We ran r2SCAN's bands fitted to HSE06's (with spin-orbit coupling) on BaNiO2 (No. 63) (temperature: 600, bands: hse06, carriers: holes, doping: 19) and found that its HSE06 band gap of the underlying bands, including spin–orbit coupling is 2.61 eV.